We ran PBEsol on CsLiZnO2 (space group I-4m2) and found that its calculated bandgap energy is 2.53 eV.